First-principles data

compound  space group  case  theory  remark  result
monoclinic Ca6SiBi2  #14  (011) surface plane  DFT-r2SCAN  -  workfunction 2.87 eV
Sn(100) [I4_1/amd]/NdCd(100) [Pm-3m] interface  -  -  r²SCAN+rVV10  -  work of separation 2.21 J m-2; shortest nearest-neighbour distance across the interface 3.07 angstrom; contact potential difference Φ(Sn) − Φ(NdCd) 1.19 eV
monoclinic RbTi2Br6  #12  -  r²SCAN+U+rVV10  -  convex hull distance ΔE_hull 37 meV/atom; volumetric mass density 3.62 g/cm³
hexagonal ScPdPt  #194  -  DFT-r2SCAN  -  ε′(633 nm) 1.0; imaginary part of the dielectric constant at a wavelength of 633 nm 15
cubic InTa4Te4Se4  #216  -  r²SCAN+rVV10  -  spontaneous magnetization 0.034 T
PdSi(011) [Pnma]/Si3Ge(110) [P-4m2] [diamond structure (100)] interface  -  -  r²SCAN+rVV10  -  shortest nearest-neighbour distance across the interface 2.35 angstrom; interface dipole Δ 0.15 eV
monoclinic MgBe2Se3  #9  -  DFT-r2SCAN  -  cv at 298 K 0.453 kJ/(kg K)
monoclinic In4Al3Sb7  #8  neutral vacant Al site (VAl) (site 3 of 3), 42-atom simulation cell  DFT-HSE06  -  computed energy gap between occupied and unoccupied states 0.000 eV
β1-Cu3Al  -  uniaxial strain ∥ [111]: +1.5%, transverse dimensions constant  PET-OMat-S (machine-learned potential)  -  softest optical mode frequency at q = 0 (negative if unstable) 142.7 cm⁻¹
orthorhombic HfFeGe  #62  -  DFT-r2SCAN  -  NN Fe–Ge separation 2.47 angstrom; NN Hf–Ge separation 2.71 angstrom
Zr6IrSe2  P-62m  -  DFT-r2SCAN  -  occupation n_4d per Zr atom 3.2; barycentre of the filled part of the Zr 4d band referenced to the Fermi energy -2.04 eV; occupation n_5d per Ir atom 7.8; barycentre of the filled part of the Ir 5d band referenced to the Fermi energy -3.58 eV; occupation n_4p per Se atom 4.4; barycentre of the filled part of the Se 4p band referenced to the Fermi energy -5.61 eV
monoclinic hafnium trisulfide  #11  Re at the Hf position (ReHf), site fraction 1/8  r²SCAN+D3(BJ)  -  unit cell dimension a 4.984 angstrom; unit cell dimension b 3.546 angstrom; c 8.990 angstrom; average distance from the dopant site to its 8 nearest neighbors 2.488 angstrom; ΔV/V (per-atom volumes) -3.291 %
SrMgO4  C2  -  DFT-PBEsol  -  electron effective mass 1.33 m₀
tetragonal CaPtAl2Si  #107  -  DFT-r2SCAN  -  Ca 3d partial density of states at the Fermi level per eV per Ca atom 0.21; Pt 5d partial density of states at the Fermi level per eV per Pt atom 0.17; Al 3p partial density of states at the Fermi level per eV per Al atom 0.22; Si 3p partial density of states at the Fermi level per eV per Si atom 0.24
InAuI2  C2/m  -  B1WC  -  atomic volume 38.0 Å^3/atom
Mo-Si-Ta metallic glass (32 at.% Si and 18 at.% Ta, balance Mo)  -  -  DFT-r2SCAN  a learned potential made the glass; this method failed its lab check  total thermal conductivity at 600 K 9.16 W/(m K)